We ran r²SCAN+rVV10 on Pt2S6V in P-1 (remark: without LO-TO splitting) and found that its highest optical phonon frequency at Γ is 405 cm-1.

We ran rVV10 on C10H12N2 in P-1 (remark: without LO-TO splitting) and found that its highest optical phonon frequency at Γ is 3185 cm-1.

We ran DFT (PBEsol) on Sc3Rh2Al in P4/mmm (remark: without LO-TO splitting) and found that its highest optical phonon frequency at Γ is 311 cm-1.

When Co3CuMo2 in R-3m is calculated with SevenNet-l3i5 (machine-learned potential) (remark: without LO-TO splitting), the highest optical phonon frequency at Γ is 421 cm-1.